Computed values

## Ba2Cu2FeF12 (space group P-1)
r2SCAN+U results
hole effective mass along a direction 17° from [11−1]: 3.2 m_e
hole effective mass along a direction 4° from [1−11]: 5.2 m_e

## LiInAs2O7 (space group C2)
DFT-r2SCAN results
effective mass of holes along c*: 2.8 m_e
b-axis hole mass mh,b: 3.3 m_e
hole mass along the a-axis: 19 m_e

## C4H9FeN2O2S (space group C2/m)
r2SCAN+rVV10 results
mh* (19° from c*): 22 m_e
b-axis hole mass mh,b: 29 m_e

## cesium beryllium chloride (Cs3BeCl5) (space group I4/mcm)
r2SCAN+rVV10 results
mh (∥ ab): 3.2 m_e
mh* along c: 3.6 m_e